DFT results

- Bi$_{2}$Se$_{2}$Te in Cm, monoclinic: rev-vdW-DF2 conventional cell volume (10 atoms) 308.4 Å³
- NiAs-type aluminum phosphide: PBEsol unit cell volume 63.59 Å³, number of atoms in the cell 4
- SrMgSe$_{2}$ in R$\bar{3}$m, rhombohedral: r2SCAN volume of the conventional unit cell (hexagonal axes, Z = 3) 304.5 Å³, volume per atom 25.38 Å³
- KLi2Bi in Pmmn: r2SCAN volume of the unit cell (8 atoms) 233.0 Å³, volume per atom 29.12 Å³